DFT results

crystal; symmetry; theory; result
TiMn2 Laves phase; -; optB86b-vdW; "conventional cell volume (12 atoms) 148.1 Å³; volume per atom 12.34 Å³"
PdInGe; F-43m; r2SCAN; conventional cell volume (12 atoms) 239.2 Å³
MgMn2O4; I41/amd; r²SCAN+rVV10; "conventional cell volume 301.0 Å³; number of atoms in the cell 28; volume per atom 10.75 Å³"
LiZrPdAl; F-43m, No. 216; r2SCAN; "conventional cell volume 254.5 Å³; number of formula units Z 4"
Y2RuSi; P4/mmm, No. 123; r2SCAN; "conventional cell volume (Z = 1) 82.84 Å³; volume per atom 20.71 Å³"
Cs2KAu3C6; C2/m, No. 12; HSE06; "conventional cell volume 686.2 Å³; number of formula units Z 2"
Ti6RhNi5; C2/m, No. 12; MACE-MPA-0 (machine-learned potential); conventional cell volume (Z = 2) 330.6 Å³
ScInN2; R-3m, No. 166; PET-MAD-S 1.6 (machine-learned potential); "conventional cell volume (hexagonal axes) 142.9 Å³; number of formula units Z 3"